According to DFT-r2SCAN, NpSb in P4/mmm has a volume of the unit cell (Z = 1) of 56.10 Å³.
According to DFT-r2SCAN, spinel LiCo$_{2}$O$_{4}$ has a unit cell volume of 497.3 Å³ and a number of formula units Z of 8.